the interface of AlGaP (Al fraction 0.4375) with GaP on a (110) GaP substrate was studied in HSE06 + SOC, where its barrier height for electrons going from Al₀.₄₃₇₅Ga₀.₅₆₂₅P to GaP equals 0.269 eV, its barrier height for holes going from Al₀.₄₃₇₅Ga₀.₅₆₂₅P to GaP equals -0.253 eV, its calculated energy gap of Al₀.₄₃₇₅Ga₀.₅₆₂₅P equals 2.20 eV and its calculated energy gap of GaP equals 2.22 eV.

Within PBEsol, In₂HfSiO₇ in Cm, no. 8 (uniaxially strained by +1.6% along [001], zero transverse strain) is found to have a calculated band gap of 2.7 eV.

Within r²SCAN+rVV10, NbHTeS in R3m is found to have an ab-plane effective electron mass of 0.76 m_e and an electron effective mass along c of 0.72 m_e.

YCoIn2 in Imma was studied in r²SCAN (remark: the magnetic order is undecided), where its maximum magnetic moment on an individual atom equals 1.94 μB, its saturation magnetic polarisation Js equals 0.00 T, its absolute DOS spin polarization at EF equals 0.00 % and its energy by which FM order is favored over the best competing order equals -1 meV per magnetic atom.

Within PBEsol+DMFT, Hf₄Ru₃Co in Pmmm, no. 47 is found to have a max. long-lived d moment (PM state) of 0.560 μB, a largest instantaneous d-shell moment m_inst of 1.510 μB and a quasiparticle mass enhancement factor m*/mb of 1.512.

BaCaTe₄ in P4/nbm, no. 125 was studied in r²SCAN+rVV10, where its constant-volume specific heat capacity at 298 K equals 0.213 J g⁻¹ K⁻¹.

Within r²SCAN, K2FeC4O4 in Fddd is found to have a second-order elastic constant C44 of 6.1 GPa, a second-order elastic constant C55 of 7.0 GPa and a second-order elastic constant C66 of 13.4 GPa.

Within r²SCAN, SrZnIn in P6̄m2, no. 187 is found to have an unscreened Drude plasma energy of 4.70 eV, a lowest unscreened intraband plasma energy over electric-field directions of 3.61 eV, a lowest plasmon energy of 10.83 eV, a −ε1/ε2 at 633 nm of 0.69, an opaque-surface solar absorptance α_sol of 38 % and a T_vis of a 10 nm film of 42 %.

Within PBEsol, ScMo₅ in C2/m, no. 12 (ε_biax = -0.75% in the (001) plane) is found to have a lowest zone-centre optic mode frequency (negative when imaginary) of 149.3 cm-1.

Within r²SCAN+U, Ni₂CoMoO₆ in Pna2₁, no. 33 is found to have a cell volume per atom of 11 Å³ per atom.

Within r²SCAN, Ti₁₀BSb₆ in P3̄1m, no. 162 is found to have an ε2^inter(0.5 eV) of 61, an ε2^inter(0.75 eV) of 44, an ε2^inter(1 eV) of 34, an ε2^inter(1.25 eV) of 28, an ε2^inter(1.5 eV) of 22 and an ε2^inter(2 eV) of 18.

Within r²SCAN, C14 HoOs₂ is found to have an unscreened Drude plasma energy of 4.05 eV, a lowest unscreened intraband plasma energy over electric-field directions of 3.75 eV, a lowest plasmon energy of 8.81 eV, a −ε1/ε2 at 633 nm of 0.05, an opaque-surface solar absorptance α_sol of 37 % and a T_vis of a 10 nm film of 15 %.

Within r²SCAN, Sr₃Au₂Al₇ in R3̄m, no. 166 is found to have an electronic DOS at the Fermi energy of 0.42 per eV per atom.

Sr₃Cu₂Zn₂Sb₄ in P3̄m1, no. 164 was studied in r²SCAN+rVV10, where its formation energy from the elements equals -0.7 eV per atom.

Within r²SCAN+rVV10, ScGaTe₂Se in P2₁/c, no. 14 is found to have a cell volume per atom of 29 Å³ per atom.

Within r²SCAN+rVV10 with HSE06 band edges, C2/m Ga₂O₃ (100) grown on P4₂/mnm GeO₂ (100), lattice match 2 is found to have a barrier height for holes going from Ga₂O₃ to GeO₂ of 1.26 eV and a barrier height for electrons going from GeO₂ to Ga₂O₃ of 1.68 eV.

Within PET-OMat-S (machine-learned potential), GdTmIn in P63/mmc is found to have a cell volume per atom of 28 Å³ per atom.

Within r²SCAN, Hf₄Ir₂Cu₃ in P3̄m1, no. 164 is found to have a number of electrons in occupied 5d states per Hf atom of 3.1, a Hf 5d-band center vs. EF (occupied states) of -2.89 eV, a number of electrons in occupied 5d states per Ir atom of 8.0, an Ir 5d-band center vs. EF (occupied states) of -3.62 eV, a number of electrons in occupied 3d states per Cu atom of 9.7 and a Cu 3d-band center vs. EF (occupied states) of -3.28 eV.

Li2Ag3PuO6 in C2/m was studied in r²SCAN, where its energy above the convex hull equals 0.0 meV per atom, its E_coh equals 4.23 eV per atom, its theoretical density equals 7.31 g cm⁻³ and its E_form (SOC) equals -1.610 eV per atom.

Within r²SCAN, the Cl_O-Ge_Al complex in alpha-Al₂O₃ in R3̄c, no. 167 is found to have an association energy (Cl_O⁺ + Ge_Al⁺ ⇌ (Cl_O-Ge_Al)²⁺, positive means attraction) of -0.58 eV, an association energy (Cl_O⁺ + Ge_Al⁻ ⇌ (Cl_O-Ge_Al)⁰, positive means attraction) of 1.21 eV and an association energy (Cl_O⁺ + Ge_Al²⁻ ⇌ (Cl_O-Ge_Al)⁻, positive means attraction) of 2.02 eV.

Within PBEsol, MgTa₂S₄ in Pnnm, no. 58 is found to have a direction-averaged hole mass mh (harmonic mean) of 0.567 m_e.

TaZnGaGe in I4̄m2, no. 119 was studied in HISS, where its stiffness matrix element C13 equals 65.82 GPa, its stiffness matrix element C33 equals 267.9 GPa, its stiffness matrix element C44 equals 78.69 GPa, its Voigt-Reuss-Hill Poisson ratio ν_VRH equals 0.250, its speed of sound (longitudinal, polycrystalline) equals 5.061 km s⁻¹ and its polycrystalline transverse sound velocity equals 2.923 km s⁻¹.

Ca₂RuH₆ in Fm3̄m, no. 225 (using the Sr₂RuH₆ cell parameters) was studied in PBEsol, where its calculated band gap equals 2.2 eV.

Within r²SCAN, LaPN₂ in C2/c, no. 15 is found to have a second-order elastic constant C46 of -8.9 GPa.